First-principles data

crystal  space group  system  measured  functional  remark  result
SrO2(001)/MgWO4(110)  -  -  -  r2SCAN+rVV10 with HSE06 band edges  -  valence band lineup (film measured from the substrate) 2.53 eV; conduction band lineup (film measured from the substrate) 2.42 eV
hexagonal DyIrIn  P-62m  -  -  r2SCAN  -  elastic stiffness constant C11 172 GPa; elastic stiffness constant C12 104 GPa; elastic stiffness constant C13 100 GPa; elastic stiffness constant C33 147 GPa; elastic stiffness constant C44 49.1 GPa
amorphous Ni60N22Si9W9  -  -  -  r2SCAN  a learned potential made the glass; this method failed its lab check  thermal conductivity at 100 K 1.76 W/m-K; thermal conductivity at 150 K 2.50 W/m-K; thermal conductivity at 200 K 3.20 W/m-K; thermal conductivity at 250 K 3.88 W/m-K; thermal conductivity at 400 K 5.88 W/m-K; thermal conductivity at 500 K 7.20 W/m-K
orthorhombic NbON  Fdd2  -  -  r2SCAN  -  hole effective mass along b 0.60 m₀; m*h,a 1.2 m₀; hole effective mass along c 1.8 m₀
orthorhombic Ce4SiBr6  Pbam  -  -  r2SCAN+U  -  mean atomic volume 39 A^3/atom
monoclinic Sr3LaV3O12  Cm  -  -  r2SCAN  -  bulk modulus (K) 83.6 GPa
TaPt3  P21/m  -  -  revPBE+D3  -  cell length a 4.856 Å; b lattice parameter 5.521 Å; c lattice constant 9.248 Å; interaxial angle β 100.64 deg
C16H19ClFN  P-1  -  -  r2SCAN+rVV10  -  electron effective mass mn* (density of states) 4.6 m₀; conduction-band effective DOS at room temperature 2.4e+20 cm^-3; energy separation between the two lowest conduction bands 0.03 eV; hole effective mass mh* 4.6 m₀; density of states effective mass of holes 8.4 m₀; valence band effective density of states Nv at room temperature 6.1e+20 cm^-3
orthorhombic Li2TlCuCl4  Cmcm  -  -  r2SCAN  -  calculated band gap 2.1 eV
double perovskite Y2NiRuO6  -  -  -  r2SCAN+U shifted to the HSE06 gap  -  calculated onset–gap separation (E_onset − E_gap) 0.11 eV; direct-transition absorption onset at α = 10 × 10⁴ cm⁻¹ 2.06 eV; direct-transition absorption coefficient α(589 nm) 14 per μm; η_max of an ideal 0.5 μm thick solar cell (direct transitions only) 16.4 %
Y2Pd3AlSi4  P-4m2  -  -  r2SCAN  -  ε2^inter(0.5 eV) 49; ε2^inter(0.75 eV) 30; ε2^inter(1 eV) 26; ε2^inter(1.25 eV) 21; ε2^inter(1.5 eV) 15; ε2^inter(2 eV) 17
orthorhombic BaV(BF4)F6  Pnma  -  -  r2SCAN  -  fluorine 2p occupation number per atom 5.5; DOS-weighted average of E − E_VBM over occupied F 2p states -1.74 eV
tetragonal Y4AsS3  I4/mmm  -  -  r2SCAN  -  optical reflectivity R at 450 nm 11 %; optical reflectivity R at 550 nm 29 %; optical reflectivity R at 633 nm 73 %; optical reflectivity R at 650 nm 76 %
ZnSnSb2  I-42d  -  band gap 0.4 eV (chalcopyrite)  dielectric-dependent hybrid r2SCAN  -  calculated Eg (with SOC) 0.35 eV
HoAgPb  P63mc  -  -  r2SCAN + spin-orbit coupling  The undoped crystal's own electrons and holes change the coefficient by 10 μV/K or more up to 10²⁰ per cm³ at 300 K, up to 10²¹ at 600 K and up to 10²¹ at 900 K, and the second set's often at heavier doping and lower temperature too. Those values, of which some even have their sign reversed, hang on the overlap, and on giving electrons and holes the same relaxation time. r2SCAN can close a real gap  thermoelectric power of the undoped crystal at room temperature -15 uV/K; thermoelectric power of the undoped crystal at 600 K -28 uV/K; thermoelectric power of the undoped crystal at 900 K -34 uV/K
rhombohedral Mg2SeBr2  R-3m  at a temperature of 300 K  -  r2SCAN+rVV10  -  lattice thermal conductivity 3.6 W/m-K; lattice thermal conductivity κl in the absence of isotopic disorder 3.7 W/m-K; lattice thermal conductivity at a crystallite size of 100 nm 2.8 W/m-K; lattice contribution to the thermal diffusivity 2.2 mm²/s; isochoric heat capacity per unit volume 1.63 MJ/(m³ K); heat-capacity-weighted mean anharmonic linewidth relative to frequency (%) 3.6
monoclinic Bi4Sb2S9  C2/c  -  -  r2SCAN+rVV10  -  bismuth 6s occupation number per atom 1.9; DOS-weighted average of E − E_VBM over occupied Bi 6s states -10.16 eV; bismuth 6p occupation number per atom 2.2; antimony 5s occupation number per atom 1.9; DOS-weighted average of E − E_VBM over occupied Sb 5s states -8.00 eV; antimony 5p occupation number per atom 2.3
monoclinic NaOsOCl4  C2/m  -  -  r2SCAN+rVV10  -  minimum Os–O interatomic distance 1.85 Å; minimum Os–Cl interatomic distance 2.34 Å; minimum Na–Cl interatomic distance 2.95 Å
hexagonal Ir2GaSn  P-6m2  -  -  PET-OMat-S (machine-learned potential)  -  G_Hill 46.28 GPa; E_VRH 126.1 GPa; single-crystal elastic constant C11 170.9 GPa; single-crystal elastic constant C12 133.3 GPa; single-crystal elastic constant C13 125.6 GPa; single-crystal elastic constant C33 292.1 GPa
CaMgAg  Cmcm  -  -  r2SCAN  -  mean atomic volume 25 A^3/atom
rhombohedral Sr5Cr5O14  R-3m  -  -  HSE06  -  calculated band gap 0.0 eV
Ti3CrRh2  P4/mmm  -  -  r2SCAN  -  real permittivity ε′ at 633 nm 1.8; imaginary dielectric function ε2(633 nm) 21
rhombohedral alite (Ca3SiO5)  -  Al_Si center, 3a site, fractional coordinates 0, 0, 0.66, growth limit where the defect forms most readily  -  r2SCAN with HSE06 band edges  further charges may be stable; The perfect crystal gains by a distortion that a defect or a carrier set off in another calculation, so it is probably unstable at 0 K, and these numbers are for the undistorted form  E_form at the VBM (q = -1) 1.87 eV
rhombohedral Sn3GeTe4  R3m  -  -  r2SCAN+rVV10  -  ΔEf -0.2 eV atom⁻¹